Within LDA, the Vac_Cr^{0} defect in CrNb3 (Fm-3m) (periodic cell with 32 atoms) is found to have a density of states within about 0.4 eV of the Fermi level of 1.246 states/eV per atom. Within r²SCAN+D3(BJ), C2H2N6O4 (P2_1/c) (remark: without LO-TO splitting) is found to have a top optical phonon of 3195 cm-1. PaSrS3 (Pnma) was studied in r2SCAN, where its hole mass (along b) equals 11 m_e and its hole mass (along a) equals 13 m_e. RaLa2MnS5 (I4/mcm) was studied in r²SCAN+rVV10, where its sizes of spin moments (with spin-orbit coupling, Mn) equals 3.99 μB. MoBa2O5 (P1) was studied in r2SCAN, where its strongest infrared line equals 783 cm-1, its strongest infrared line's intensity equals 869 km/mol, its total infrared intensity equals 5006 km/mol and its highest polar longitudinal frequency equals 895 cm-1. Within PET-OMat-S (machine-learned potential), L10 PtV (uniaxial [001] strain of +2%) is found to have a lowest optical phonon at the zone centre (negative if imaginary) of 157.7 cm⁻¹. Within SOGGA, Al4Ni3CoMn8 (P-43m) (remark: doubtful) is found to have a density of states within about 0.4 eV of the Fermi level of 0.835 states/eV per atom, a spin polarisation near the Fermi level of -1.75 % and a largest spin moment on one atom of 2.639 μB. Within r²SCAN with HSE06 band edges, the H_i defect in VMgBiO5 (P2_1/c) is found to have an emission width at 300 K (hole capture at charge 0) of 0.74 eV. Eu3HgO (Pm-3m) was studied in r²SCAN+rVV10, where its electrons per atom (filled shells, O 2p) equals 4.8 and its band centre from the Fermi level (filled shells, O 2p) equals -4.84 eV. cubic CdTe was studied in r²SCAN with spin–orbit coupling (remark: The undoped crystal's own electrons and holes change the coefficient by 10 μV/K or more up to 10¹⁸ per cm³ at 900 K, and the second set's often at heavier doping and lower temperature too. Those values hang on the gap, and on giving electrons and holes the same relaxation time. r2SCAN usually makes a gap too narrow. HSE06 gives these bands a gap of 1.28 eV), where its undoped Seebeck coefficient with scattering by density of states (600 K) equals -792 μV/K and its undoped Seebeck coefficient with scattering by density of states (900 K) equals -525 μV/K. MgNa2Ba (Fm-3m) was studied in HSE06, where its theoretical band gap equals 0.00 eV. LiKF2 (P4/nmm) was studied in r2SCAN, where its r2SCAN gap without the coupling equals 7.58 eV. Pnnm RuP2(101) on I-42d CdSnAs2(100) was studied in r²SCAN+rVV10 with HSE06 band edges, where its valence offset (film less substrate) equals -0.362 eV and its conduction offset (film less substrate) equals 0.493 eV. CoZrSi3 (Cmmm) was studied in r2SCAN, where its unscreened plasma energy of free electrons equals 3.59 eV, its least unscreened plasma energy over polarisations equals 2.18 eV, its lowest plasmon equals 19.09 eV, its sunlight absorbed by an opaque piece equals 48 %, its daylight through a 10 nm film equals 23 % and its width of hyperbolic range equals 0.00 eV. A (0 0 1) slab of Al2Zn2La (I4/mmm) (top layer a half-occupied layer of La, then Zn) was studied in r2SCAN, where its surface energy equals 1.58 J/m2. AlMg2AgTe4 (I-42m) was studied in r²SCAN+rVV10 and r²SCAN, where its electron Frohlich coupling equals 0.354, its electron polaron binding equals 12 meV, its electron polaron mass equals 0.19 m_e, its hole Frohlich coupling equals 0.706, its hole polaron binding equals 24 meV and its mean longitudinal polar phonon equals 33 meV. Within HSE06, Al2GaAs3 (Cmc2_1) is found to have a theoretical band gap of 2.02 eV. Within r2SCAN, MnMgO2 (P2_1/m) (sheared by +0.75% between the [100] and [010] axes) is found to have a largest spin moment on one atom of 4.462 μB, an energy relative to the unstrained cell of 0.151 meV/atom and a shear stress of 0.630 GPa. Ru3Ta2Ca (P4/mmm) was studied in r2SCAN, where its plasma frequency equals 2.14 eV, its rms Fermi velocity equals 3.41 ×10⁵ m/s, its resistivity times mean free path equals 41.1 ×10⁻¹⁶ Ω m², its lowest plasma frequency equals 2.12 eV, its highest plasma frequency equals 2.17 eV and its resistivity times mean free path along best axis equals 40.4 ×10⁻¹⁶ Ω m². Within LDA, TiOF2 (Cmmm) (lattice parameters set to NbOF2 values) is found to have a shear modulus (Hill average) of 63.43 GPa, a Young's modulus (Hill average) of 150.4 GPa, an elastic constant C11 of 196.0 GPa, an elastic constant C12 of 2.95 GPa and an elastic constant C13 of 3.89 GPa. Holes in Pr2NCl3 (Ibam) was studied in r²SCAN with spin–orbit coupling, where its Seebeck coefficient at 900 K (doping 1e+18 per cm³) equals 820 μV/K, its Seebeck coefficient at 900 K (doping 1e+19 per cm³) equals 622 μV/K, its Seebeck coefficient at 900 K (doping 1e+20 per cm³) equals 423 μV/K and its Seebeck coefficient at 900 K (doping 1e+21 per cm³) equals 224 μV/K. Rh3MnHf4 (P4/mmm) was studied in r2SCAN, where its lattice constant a equals 3.254 Å, its lattice constant c equals 12.68 Å, its density equals 13.33 g/cm³, its mean distance to the nearest neighbour equals 2.769 Å, its shortest distance from Hf to its first shell of neighbours equals 2.749 Å and its longest distance from Hf to its first shell of neighbours equals 3.254 Å. Within r²SCAN+U shifted to the HSE06 gap, PbMoP2O8 (C2/c) is found to have a theoretical onset above band gap of 0.02 eV, an onset of direct absorption at 10 per μm of 1.92 eV and an efficiency of an ideal solar cell 0.5 μm thick by direct absorption of 20.8 %. Within HSE06, PtS2 (R-3m) is found to have an electronic permittivity of 11.5, a refractive index of 3.39, a birefringence of 1.233, a reflectance below the gap of 0.296 and an electronic polarisability of 10.7 Å³ per formula unit. Electrons in Cs3CdCl5 (I4/mcm) was studied in HSE06 with spin–orbit coupling, where its highest power factor over relaxation time (300 K) equals 2.9 ×10¹⁰ W/(m K² s), its highest power factor over relaxation time (600 K) equals 7.7 ×10¹⁰ W/(m K² s) and its highest power factor over relaxation time (900 K) equals 13 ×10¹⁰ W/(m K² s). SnRhSc2 (P4/mmm) was studied in r2SCAN, where its states at the Fermi level equals 0.50 per eV per atom. Gd2Ir2Cu (Immm) was studied in r2SCAN, where its states at Fermi level with spin-orbit coupling equals 0.62 per eV per atom. Within r2SCAN, TiMn2Te4 (C2/m) is found to have a largest atomic moment of 4.29 μB, a magnetisation of 0.64 T, a size of the spin polarisation at Fermi level of 98 % and a lead of parallel spins over the best other order of 7 meV per magnetic atom. Within r²SCAN+rVV10 shifted to the HSE06 gap, TlCaYCl6 (P-31c) is found to have a refractive index at 589 nm (across c) of 1.78 and a refractive index at 589 nm (along c) of 1.77. Within r2SCAN, BaNiAuSn2 (P4/nmm) is found to have a mean Bader charge (Ba) of 1.25 e, a mean Bader charge (Ni) of -0.55 e, a mean Bader charge (Au) of -0.81 e and a mean Bader charge (Sn) of 0.05 e. NiYSi2 (R-3m) was studied in r2SCAN, where its unscreened plasma energy of free electrons equals 4.66 eV, its least unscreened plasma energy over polarisations equals 4.32 eV, its lowest plasmon equals 16.92 eV, its sunlight absorbed by an opaque piece equals 51 %, its daylight through a 10 nm film equals 27 % and its width of hyperbolic range equals 0.00 eV. CsPrC2O6 (P-1) was studied in r2SCAN (remark: 4f levels left out), where its gap slope with pressure equals 30.7 meV/GPa, its theoretical gap slope with log volume equals -1.34 eV, its theoretical least direct gap slope with log volume equals -1.67 eV and its hydrostatic bulk modulus equals 43.8 GPa.